Task: estimate the DFT (r2SCAN) result for orthorhombic CdHgS2 in Pna21 ((001) in-plane biaxial strain of -0.75%).
Answer: atomic volume 25.5 Å³ per atom